Computed values

Task: estimate the DFT-r2SCAN result for In3Te (Pnma) (remark: doubtful).
Answer: cell volume (Z = 4) 467.5 Å³

Task: estimate the r2SCAN+rVV10 result for monoclinic Ba2Si3O8 (dibarium trisilicate) (P2_1/c).
Answer: unit cell volume 806.0 Å³ and number of atoms in the cell 52

Task: estimate the r2SCAN+rVV10 result for Mg2GeSiO6 (R3).
Answer: unit cell volume (hexagonal axes) 275.3 Å³ and number of formula units Z 3

Q: What does DFT-r2SCAN give for tetragonal CaPt3As (P4/nmm)?
A: The cell volume (10 atoms) is 185.0 Å³.

Q: What does DFT-PBEsol give for Sc6CoRu3Ni2 (I4mm)?
A: The cell volume is 371.1 Å³ and the number of atoms in the cell is 24.

Q: What does r2SCAN+rVV10 give for monoclinic K2Hg2NiSe4 (C2/m)?
A: The unit cell volume (18 atoms) is 533.9 Å³.

Q: What does MACE-MPA-0 (machine-learned potential) give for Na2YScSe4 (P2/m)?
A: The conventional cell volume is 199.2 Å³ and the number of formula units Z is 1.

Task: estimate the PET-OMat-S (machine-learned potential) result for NiAs-type VP (P63/mmc).
Answer: unit cell volume (4 atoms) 53.07 Å³

Task: estimate the DFT (LDA) result for monoclinic Pb2SeTe (C2/m).
Answer: volume of the conventional unit cell 708.9 Å³ and number of formula units Z 6

Task: estimate the WC result for half-Heusler ScNiSb.
Answer: unit cell volume (12 atoms) 220.1 Å³ and volume per atom 18.34 Å³

Task: estimate the r2SCAN+D3(BJ) result for MgH4O2Cl2 (C2/m).
Answer: unit cell volume 219.5 Å³, number of formula units Z 2 and volume per atom 12.19 Å³

Q: What does DFT (LDA) give for cubic ZrTe3O8 (Ia-3)?
A: The conventional cell volume is 1335 Å³ and the number of formula units Z is 8.

Task: estimate the DFT-PBEsol result for orthorhombic Co3NiCu3 (Fmm2).
Answer: volume of the conventional unit cell (28 atoms) 302.2 Å³ and volume per atom 10.79 Å³

Q: What does r2SCAN+U give for pyrochlore Tl2Mn2O7?
A: The volume of the conventional unit cell is 975.9 Å³ and the number of formula units Z is 8.

Task: estimate the DFT-r2SCAN result for rhombohedral Ta6Nb6PdPt3 (R3).
Answer: conventional cell volume (hexagonal axes, Z = 3) 829.2 Å³

Task: estimate the DFT-PBEsol result for Au2HgSiTe4 (I-42m).
Answer: volume of the unit cell (16 atoms) 483.8 Å³